Task: estimate the r2SCAN with HSE06 band edges result for europium on the copper site in BaCuScS3 in #63 (at the defect's most favorable μ limit) (remark: further charges may be stable).
Answer: E_form (E_F at midgap) 3.08 eV